First-principles data

monoclinic FNb3O12P2 in No. 14 / r²SCAN+rVV10 / unit cell volume (36 atoms) 514.4 Å³
monoclinic Pb2Se6Tl3U in No. 12 / r²SCAN+rVV10 / conventional cell volume (Z = 2) 719.8 Å³
monoclinic B2PtRh in No. 12 / r²SCAN / conventional cell volume 169.9 Å³ / number of atoms in the cell 16
trigonal Cd4SeTe5Zn2 in No. 156 / GGA-PBEsol / unit cell volume (12 atoms) 371.8 Å³
cubic NiPdSi in No. 216 / GGA-PBE / volume of the unit cell 175.5 Å³ / number of formula units Z 4
orthorhombic Mg3N3Nb in No. 63 / PET-OMat-S (machine-learned potential) / cell volume (Z = 4) 372.2 Å³
rhombohedral Fe14MnSi7Ti6 in No. 146 / r²SCAN / unit cell volume (hexagonal axes, Z = 3) 939.1 Å³
monoclinic K2Mo5S6Ta in No. 6 / r²SCAN+rVV10 / cell volume V 292.6 Å³ / number of atoms in the cell 14 / volume per atom 20.90 Å³
tetragonal GdTe6Tl9 in No. 87 / r²SCAN+rVV10 / unit-cell volume 1039 Å³ / number of formula units Z 2
Heusler InMgPd2 / r²SCAN / conventional cell volume (16 atoms) 265.3 Å³ / volume per atom 16.58 Å³
rhombohedral MgO2Sr in No. 166 / LDA / volume of the unit cell (hexagonal axes, Z = 3) 150.4 Å³
CoPd2Se4 in C2/m / PET-OMat-S (machine-learned potential) / conventional cell volume 256.6 Å³ / number of formula units Z 2
orthorhombic CHf2N3Nb2 in No. 25 / GGA-PBEsol / volume of the conventional unit cell 89.04 Å³ / number of formula units Z 1
hexagonal BiTi3 in No. 194 / PET-MAD-S 1.6 (machine-learned potential) / unit cell volume (Z = 2) 149.3 Å³ / volume per atom 18.66 Å³
WCoB in Pnma / r²SCAN / volume of the unit cell (Z = 4) 120.8 Å³ / volume per atom 10.07 Å³
cubic CsF3Tl in No. 225 / r²SCAN+rVV10 / unit cell volume 855.6 Å³ / number of formula units Z 8
monoclinic BeO6V2 in No. 5 / HSE / unit cell volume 271.8 Å³ / number of formula units Z 2
trigonal Cu5Li2Zn5 in No. 156 / r²SCAN / volume of the conventional unit cell (Z = 1) 151.2 Å³ / volume per atom 12.60 Å³
AsSeCl in C2/m / LDA / cell volume V (Z = 4) 278.3 Å³
Cd2HgZn3Te6 in P3m1 / optB86b-vdW / volume of the unit cell 383.5 Å³ / number of atoms in the cell 12 / volume per atom 31.96 Å³
hexagonal CaInLa in No. 194 / r²SCAN / volume of the unit cell (6 atoms) 193.3 Å³
Ba3Re2NiO9 in P63/mmc / PBE+U / unit-cell volume (Z = 2) 417.3 Å³
tetragonal Li6MnO4 in No. 137 / r²SCAN+U / unit cell volume 202.0 Å³ / number of atoms in the cell 22 / volume per atom 9.180 Å³
orthorhombic Ag2AsCs4P in No. 38 / GGA-PBEsol / cell volume 548.6 Å³ / number of atoms in the cell 16
ZnGeO3 in Pnma / MACE-MPA-0 (machine-learned potential) / conventional cell volume 194.0 Å³ / number of formula units Z 4
trigonal As5Ga2In4P in No. 156 / MACE-MPA-0 (machine-learned potential) / conventional cell volume 326.6 Å³ / number of atoms in the cell 12
monoclinic MoNi2S5 in No. 6 / r²SCAN+rVV10 / unit cell volume (Z = 4) 605.8 Å³ / volume per atom 18.93 Å³
tetragonal HI2K in No. 140 / HSE / cell volume (16 atoms) 578.0 Å³
Al2Si2O7 in P43212 / r²SCAN / conventional cell volume (44 atoms) 409.2 Å³
trigonal Al2As3Ga in No. 156 / PET-OMAD-S (machine-learned potential) / unit cell volume (6 atoms) 137.1 Å³
tetragonal Li2MgS4Si in No. 121 / r²SCAN / unit cell volume 318.4 Å³ / number of atoms in the cell 16
cubic LiNa7S4 in No. 215 / LDA / cell volume V 254.0 Å³ / number of formula units Z 1 / volume per atom 21.17 Å³